Rh2MnSi [Fm-3m]; r²SCAN; number of electrons in occupied 4d states per Rh atom 8.4; occupied Rh 4d band centre relative to E_F -3.59 eV; number of electrons in occupied 3d states per Mn atom 5.6; occupied Mn 3d band centre relative to E_F -3.14 eV; number of electrons in occupied 3p states per Si atom 2.9; occupied Si 3p band centre relative to E_F -5.09 eV
Al1 B2 Co2(010) slab [No. 65], top layer half a layer of Al, then Co; r²SCAN; vacuum work function 4.55 eV
K2Mg(H2P2O7)2·2H2O [No. 2], at 300 K; r²SCAN; single-grain lattice thermal conductivity κ_l (b axis, 100 nm grain) 1.1 W/(m K)
Cd2 N3 Ta1 [No. 12]; r²SCAN; atomic volume 12.6 Å3/atom
platinum digermanide contact to β-Ga2O3(100); r²SCAN; interfacial energy σ 1.39 J/m2
Cr1 Ga1 O3 [No. 15]; r2SCAN+U; VB1–VB2 splitting in the spin channel of the VBM 0.02 eV
Ti2MnIr [Fm-3m]; r²SCAN; bare Drude plasma energy 3.21 eV; lowest plasmon energy ħω_pl 13.47 eV; total solar absorptance of an opaque surface 42 %; luminous transmittance of a 10 nm thick film 8 %; average interband ε₂ between 800 and 2500 nm 16
Be5 Mg1 S2 Te4 [No. 156], -1.5% uniaxial strain along [0001]; TPSSh; computed VBM–CBM gap 1.44 eV
film of Pt2Ge3(100) on platinum ditelluride (0001); r2SCAN+rVV10; d_min (film–substrate) 2.70 Å
YCm4N5 [No. 87]; r²SCAN; formation energy per atom including spin-orbit coupling -1.647 eV per atom; total DOS at the Fermi energy calculated with SOC 0.10 per eV per atom
CaZnOTe [P63mc]; GGA-PBEsol; atomic volume 20.9 Å3/atom
Ag1 In1 Y1 Zn1 [No. 216]; r²SCAN; number of electrons in occupied 4d states per Y atom 2.6; occupied Y 4d band centre relative to E_F -2.67 eV; number of electrons in occupied 4d states per Ag atom 9.7; occupied Ag 4d band centre relative to E_F -5.70 eV; number of electrons in occupied 3d states per Zn atom 9.9; occupied Zn 3d band centre relative to E_F -7.92 eV
NaSH [P21/m], (001) surface; r2SCAN+rVV10; surface energy 0.22 J/m2
Ce1 I4 Sr1(110) slab [No. 15], top layer SrI, then I; r²SCAN; vacuum work function 2.71 eV
Ge2 Nd1 Rh1 [No. 63]; r²SCAN; bare Drude plasma energy 4.96 eV; lowest unscreened intraband plasma energy over electric-field directions 2.94 eV; lowest plasmon energy ħω_pl 15.78 eV; localized surface plasmon resonance quality factor −ε_1/ε_2 at 633 nm 0.09; total solar absorptance of an opaque surface 45 %; luminous transmittance of a 10 nm thick film 35 %
Ni2Fe3Sb(PO4)6 [R3]; r2SCAN+U shifted to the HSE06 gap; long-wavelength refractive index 1.75; electronic contribution to the dielectric constant 3.06; refractive index at 589 nm 1.79; long-wavelength refractive-index anisotropy 0.014; birefringence at 589 nm 0.011; Abbe value 28